InIrSc$_{2}$ (space group Fm$\bar{3}$m, #225) by phonons alone in r2SCAN, at 300 K → mean free path of electrons at 300 K in r2SCAN 3.6 nm